Computed values

| crystal | symmetry | functional | phonon entropy at 50 K [J/(mol K)] | phonon entropy at 100 K [J/(mol K)] | phonon entropy at 200 K [J/(mol K)] | phonon entropy at 298 K [J/(mol K)] | phonon entropy at 600 K [J/(mol K)] | phonon entropy at 1000 K [J/(mol K)] |
|---|---|---|---|---|---|---|---|---|
| Br2Cl5Mn2Rb3 | I4/mmm | r²SCAN+U+rVV10 | 92 | 226 | 406 | 518 | 725 | 876 |